PBEsol+DMFT run on TiCo3 (R-3m) finished: electronic specific heat coefficient = 27.232 mJ/(mol K²)
r2SCAN+U run on Mn12O17F7 (P1) finished: distance to the convex hull = 62 meV atom⁻¹, density of states at the Fermi energy = 0.04 per eV per atom, unenhanced Sommerfeld coefficient γ = 3.6 mJ/(mol K²), density ρ = 4.85 g cm⁻³
r²SCAN run on PtAg4 (C2/m) finished: distance to the convex hull = 15 meV atom⁻¹, atomization energy per atom = 3.45 eV per atom, density of states at the Fermi energy = 0.31 per eV per atom, unenhanced Sommerfeld coefficient γ = 3.65 mJ/(mol K²), density ρ = 12.41 g cm⁻³, SOC-corrected formation energy = -0.010 eV per atom
a learned potential, harmonic, on a structure that the potential relaxed and DFT didn't run on NaAuSn2Cl6 (Pa-3) finished: upper-to-lower edge frequency ratio of the lowest phonon band gap (machine-learning potential, 1 if no gap) = 1.09, MLIP zero-point energy E_ZPE = 27.6 meV atom⁻¹, S_vib (298 K, MLIP) = 416 J/(mol K)
PBEsol+DMFT run on (10-10) LaNi2Ga surface (P6_3/mmc), 7.2-Å-thick slab finished: electronic specific heat coefficient = 12.436 mJ/(mol K²)
GGA-PBEsol run on In5As4Sb (I-4m2) finished: minimum optical phonon frequency ω_min at the Γ point (imaginary modes negative) = 37.41 cm⁻¹, mean linear expansion coefficient α at 300 K = 4.182 ppm/K, Gruneisen gamma at 300 K = 0.489, C_P(T = 300 K) = 239.2 J/(mol K), absolute entropy at 298.15 K = 410.9 J/(mol K)
r²SCAN run on amorphous Co50W50 (remark: a learned potential made the glass; some cells are partly ordered) finished: vibrational entropy at 300 K = 4.05 k_B per atom, zero-point vibrational energy (ZPVE) = 31.5 meV atom⁻¹
r²SCAN run on Ta2Ga (I4/mcm) finished: distance to the convex hull = 0.0 meV atom⁻¹, atomization energy per atom = 6.56 eV per atom, density of states at the Fermi energy = 0.46 per eV per atom, unenhanced Sommerfeld coefficient γ = 3.27 mJ/(mol K²), density ρ = 14.26 g cm⁻³, SOC-corrected formation energy = -0.317 eV per atom